- Mg₄CdS₅ (R-3m): r2SCAN+rVV10 cell volume (hexagonal axes) 540.3 Å³, number of formula units Z 3
- Mn6GeO8 (I-4): r2SCAN+U cell volume 369.3 Å³, number of atoms in the cell 30, volume per atom 12.31 Å³
- Ta₂AlN₃ (P-6): GGA-PBEsol cell volume (6 atoms) 64.41 Å³
- RbTaOI4 (C2): rVV10 cell volume (Z = 2) 470.0 Å³, volume per atom 33.57 Å³